DFT results

compound & space group & system & theory & remark & result & experiment \\
\hline
monoclinic Mg3IrIn & #11 & - & r²SCAN & metallic, and in good metals electrons carry most of the heat & bulk over shear modulus 2.81; longitudinal sound speed 4.01 km/s; transverse sound speed 1.97 km/s; mean sound speed 2.22 km/s; Debye temperature 250 K; minimum lattice thermal conductivity 0.64 W/(m K) & - \\
tetragonal LaRuIrB2 & #119 & - & PET-OMat-S (machine-learned potential) & - & elastic constant C44 37.81 GPa; Poisson's ratio (Hill average) 0.259; longitudinal speed of sound in a polycrystal 4.840 km/s; transverse speed of sound in a polycrystal 2.761 km/s; elastic Debye temperature 363.3 K & - \\
monoclinic Na2CeMnCl8 & #10 & - & HSE06 & - & sizes of the largest moments within atomic spheres (Mn) 4.40 μB & - \\
Sc8Te & I4/mmm & - & r²SCAN & - & colour CIELAB (L*) 76; colour CIELAB (a*) -2; colour CIELAB (b*) 7; colour CIELAB (C*) 7 & - \\
cubic AlN & #216 & temperature: 300, grain: 20 & Boltzmann equation in r²SCAN+rVV10 & - & mean lattice thermal conductivity at 300 K by the Boltzmann equation in r2SCAN 321.34 W/(m K); lattice thermal conductivity in its worst direction at 300 K by the Boltzmann equation in r2SCAN 321.34 W/(m K); ratio of the best direction's lattice thermal conductivity to the worst's at 300 K by the Boltzmann equation in r2SCAN 1.00; mean width of the phonons, as a share of their frequency, at 300 K by the Boltzmann equation in r2SCAN 0.20 %; share of the lattice thermal conductivity that is tunnelling between modes at 300 K by the Boltzmann equation in r2SCAN 1.00 %; mean lattice thermal conductivity in r2SCAN with dispersion forces at 300 K in grains of 20 nm 41.7 W/(m K) & AlN (phase not stated): thermal conductivity 185 W/(m K) (ceramic, sintered with 5% YF3, yttrium aluminate second phase) \\
rhombohedral La2YZn2Ga2 & #166 & - & r²SCAN & - & resistivity times mean free path along worst axis 29.3 ×10⁻¹⁶ Ω m² & - \\
orthorhombic Zr4SiN2 & #63 & - & r²SCAN & - & resistivity at 300 K (a) 45 μΩ cm; resistivity at 300 K (b) 130 μΩ cm; resistivity at 300 K (c) 70 μΩ cm & - \\
cubic CaCu3Ga2Ta2O12 & #201 & 600 K & r²SCAN & - & median free path (heat carriers) 25 nm; median speed (heat carriers) 3.4 km/s; median lifetime (heat carriers) 6.4 ps & - \\